{"formula": "orthorhombic Ag3 Br8 Os1", "sg": "C222, no. 21", "xc": "DFT (r2SCAN)", "Curie-Weiss temperature θCW [K]": -23}